According to r²SCAN, gold zirconium nitride (Au₂Zr₅N₄) (space group R3̄m) has a total spin moment of 0.00 μB per formula unit. At the r²SCAN level, lithium magnesium aluminum fluoride (LiMgAlF₆) (space group P2) shows a magnetic moment of 0.00 μB per formula unit. According to r2SCAN+rVV10, Cs₄SiTe₄ (space group P4̄3n) has a net magnetic moment of 0.00 μB/formula unit. At the r²SCAN level, hafnium arsenide (Hf₃As) (space group C2/c) shows a net magnetic moment of 0.00 μB/formula unit. At the r²SCAN level, the Li-Pt-In compound Li₂PtIn (space group F4̄3m) shows a magnetic moment of 0.00 μB per formula unit. At the r²SCAN level, Ba(OH)Cl (space group P63mc) shows a magnetic moment of 0.00 μB per formula unit. According to r2SCAN+rVV10, lithium manganese zinc arsenide (Li₂Mn₃Zn₂As₄) (space group I4̄2m) has a magnetic moment of 0.00 μB per formula unit. At the r2SCAN+rVV10 level, lanthanum gold telluride (La₅AuTe₄) (space group C2/m) shows a net moment per formula unit of 0.00 μB. According to r²SCAN, W2Fe3Co (space group P63/mmc) has a magnetic moment of 9.38 μB/formula unit. At the GGA-PBEsol level, the K-Pt-Ni compound K₄PtNi (space group R3̄m) shows a magnetic moment of 0.05 μB/formula unit. At the r²SCAN level, magnesium nickel chromium oxide (MgNiCrO₄) (space group Imma) shows a magnetic moment per formula unit of 4.00 μB. At the r2SCAN+rVV10 level, CuMnOSe (space group P4/nmm) shows a total magnetic moment of 0.00 μB/formula unit. At the GGA-PBE level, the Sc-Ni-Al compound Sc₃Ni₂Al₃ (space group Cmcm) shows a net magnetic moment of 0.00 μB/formula unit. At the r²SCAN level, the V-Fe-Ir compound V₄FeIr₅ (space group P4/mmm) shows a magnetic moment of 0.00 μB per formula unit. At the r2SCAN+rVV10 level, strontium aluminate (SrAl₂O₄) (space group C2) shows a net magnetic moment per f.u. of 0.00 Bohr magnetons. At the r²SCAN level, HfCuAg (space group P4/nmm) shows a magnetic moment of 0.34 μB/formula unit.